First-principles data

[DFT (r2SCAN)] Nd6O7Se2 (space group No. 10) (remark: 4f moments left out): magnetic moment = 0.00 μB per atom
[r²SCAN+rVV10] Zn3O2Se (space group No. 169): magnetic moment = 0.00 μB per atom
[r²SCAN+rVV10] V2SnPtS8 (space group No. 156): magnetic moment = 0.17 μB per atom
[DFT (PBEsol)] GdSn3 (space group No. 123), -1.5% uniaxial strain along [110], other dimensions held: magnetic moment = 0.00 μB per atom